DFT results

| formula | symmetry | theory | result |
|---|---|---|---|
| Y$_6$MoO$_{12}$ (yttrium molybdenum oxide) | R-3 | GGA-PBEsol | conventional cell volume (hexagonal axes) 754.1 Å³; number of formula units Z 3 |
| Al7P3Sb4 | C2 | PET-OMat-S (machine-learned potential) | unit-cell volume 719.3 Å³; number of formula units Z 2; volume per atom 25.69 Å³ |
| intermetallic TaNi | P4/nmm | HSE | unit cell volume 56.95 Å³; number of formula units Z 2; volume per atom 14.24 Å³ |
| CdO (cadmium oxide) | Fm-3m | DFT-LDA | unit cell volume 99.28 Å³; number of atoms in the cell 8 |
| SnZrSe$_3$S | Pmn2$_1$ | r2SCAN+rVV10 | unit-cell volume 308.9 Å³; number of formula units Z 2 |
| intermetallic Ti$_4$NiPt | P4/mmm | GGA-PBEsol | cell volume V (6 atoms) 89.13 Å³ |
| VNb2CN2 | I4mm | MACE-MPA-0 (machine-learned potential) | volume of the unit cell (Z = 2) 126.5 Å³ |
| double perovskite ReNaBa$_2$O$_6$ | - | SevenNet-0 (machine-learned potential) | unit cell volume 596.4 Å³; number of formula units Z 4; volume per atom 14.91 Å³ |
| Ni$_6$Au$_{11}$Ge$_7$ (nickel gold germanide) | P2$_1$ | r²SCAN | unit cell volume (48 atoms) 757.9 Å³ |
| GeAs | Fm-3m | r²SCAN | cell volume 155.2 Å³; number of atoms in the cell 8 |
| Sn$_2$Ga$_4$PtPdCa$_2$ | Amm2 | r²SCAN | unit cell volume (Z = 2) 424.0 Å³ |
| InS (indium sulfide) | I4/mmm | r²SCAN | unit cell volume (8 atoms) 178.7 Å³ |
| LiAcSb2Se | Cm | r2SCAN+rVV10 | conventional cell volume 539.8 Å³; number of formula units Z 4 |
| B$_5$N$_4$Sb | Imm2 | N12 | unit cell volume (20 atoms) 154.5 Å³ |
| ZnMgGe$_2$As$_4$ | I-4 | HSE | volume of the conventional unit cell 380.2 Å³; number of formula units Z 2; volume per atom 23.76 Å³ |
| YMgAl | R-3m | GGA-PBEsol | cell volume (hexagonal axes, 54 atoms) 1200 Å³ |
| C5H5CuN3O5 | Pnma | r2SCAN+rVV10 | volume of the conventional unit cell 750.9 Å³; number of formula units Z 4; volume per atom 9.880 Å³ |
| intermetallic Ta$_5$Al | Cmmm | vdW-DF-cx | cell volume (Z = 2) 209.6 Å³; volume per atom 17.46 Å³ |
| intermetallic Nb$_3$Ni$_6$Al$_2$ | Im-3m | r²SCAN | unit cell volume 570.2 Å³; number of formula units Z 4 |
| SrZrO$_3$ (strontium zirconium oxide) | R-3c | r²SCAN | unit-cell volume (hexagonal axes, 30 atoms) 418.5 Å³ |
| intermetallic NiInCu$_2$ | I-4m2 | HISS | cell volume 108.0 Å³; number of formula units Z 2; volume per atom 13.49 Å³ |
| In3BSb4 | I-42m | HSE | unit cell volume (Z = 2) 476.7 Å³ |
| RbIrTe$_2$ (rubidium iridium telluride) | P6$_3$/mmc | r²SCAN | volume of the conventional unit cell 236.2 Å³; number of atoms in the cell 8 |
| Mg3ICl5 | P31m | rev-vdW-DF2 | unit cell volume (9 atoms) 224.4 Å³; volume per atom 24.93 Å³ |
| LuBa2Cu3O6 | P4/mmm | PET-MAD-S 1.6 (machine-learned potential) | cell volume V (Z = 1) 174.7 Å³ |
| intermetallic TiMo | Pm-3m | MACE-MPA-0 (machine-learned potential) | cell volume V 31.74 Å³; number of formula units Z 1 |
| CaCr2O4 | Pmma | r²SCAN | unit cell volume 324.8 Å³; number of atoms in the cell 28 |
| Ca$_3$NiP$_2$ (calcium nickel phosphide) | Pnma | r2SCAN+rVV10 | cell volume V (Z = 4) 507.8 Å³ |
| KNa$_2$Cl$_3$ (potassium sodium chloride) | P-3m1 | GGA-PBEsol | volume of the unit cell (6 atoms) 147.2 Å³ |
| TaCuAgLiTe$_4$ | P222 | vdW-DF-cx | unit cell volume (8 atoms) 238.2 Å³ |
| WMo3Se4Te4 | P3m1 | SCAN+rVV10 | volume of the unit cell 274.4 Å³; number of formula units Z 1 |
| Re$_2$RuZn$_2$P$_3$ (rhenium ruthenium zinc phosphide) | Pnma | r2SCAN+rVV10 | unit cell volume 435.5 Å³; number of atoms in the cell 32 |